Simulation summary

Formula  Space group  Theory  Result
MgCr3(SO4)6  R3, #146  DFT (r2SCAN)  energy above hull 7 meV/atom; cohesive energy 4.62 eV/atom; density 2.97 g/cm³
Tl2SeCl6  Fm-3m  r2SCAN+rVV10  energy above hull 0.0 meV/atom; cohesive energy 2.58 eV/atom; density 4.97 g/cm³; formation energy with spin-orbit coupling -0.842 eV/atom
CsFeVF6  Imma  r2SCAN+U  energy above hull 0.0 meV/atom; density 4.05 g/cm³
Sr2Al2O5  Ima2, #46  DFT (r2SCAN)  energy above hull 52 meV/atom; cohesive energy 5.99 eV/atom; density 4.59 g/cm³
Y2Mo2O7  I41/a, #88  r2SCAN+U  energy above hull 0.0 meV/atom; density 5.86 g/cm³
CuMg(SeO3)2  C2/m, #12  DFT (r2SCAN)  energy above hull 38 meV/atom; cohesive energy 4.02 eV/atom; density 4.18 g/cm³
Rb2KNpO4  C2/m, #12  DFT (r2SCAN)  energy above hull 0.0 meV/atom; cohesive energy 4.71 eV/atom; density 5.76 g/cm³; formation energy with spin-orbit coupling -2.467 eV/atom
C12H8O4Pb  C2/c, #15  r2SCAN+rVV10  energy above hull 183 meV/atom; cohesive energy 5.36 eV/atom; density 2.74 g/cm³; formation energy with spin-orbit coupling -0.321 eV/atom
CsBr2F  P4/mmm, #123  r2SCAN+rVV10  energy above hull 11 meV/atom; cohesive energy 2.67 eV/atom; density 4.02 g/cm³
BaMn(PO4)F2  P21/c  r2SCAN+U  energy above hull 0.0 meV/atom; density 4.56 g/cm³
TlLu(SeO4)2  P-3m1, #164  DFT (r2SCAN)  energy above hull 14 meV/atom; cohesive energy 4.32 eV/atom; density 5.11 g/cm³; formation energy with spin-orbit coupling -1.446 eV/atom
PbHgNpBr6  P-31c, #163  r2SCAN+rVV10  energy above hull 154 meV/atom; cohesive energy 3.14 eV/atom; density 5.31 g/cm³; formation energy with spin-orbit coupling -1.129 eV/atom
PbCd2HfO6  R3, #146  DFT (r2SCAN)  energy above hull 39 meV/atom; cohesive energy 4.76 eV/atom; density 8.87 g/cm³; formation energy with spin-orbit coupling -1.897 eV/atom
Na4PrEr3S8  R-3m  DFT (r2SCAN)  energy above hull 10 meV/atom; density 4.50 g/cm³
MgMn4O8  C2/m, #12  r2SCAN+U  energy above hull 64 meV/atom; density 4.61 g/cm³
K3Mo2O7Br  P63/mmc, #194  DFT (r2SCAN)  energy above hull 12 meV/atom; cohesive energy 4.89 eV/atom; density 3.42 g/cm³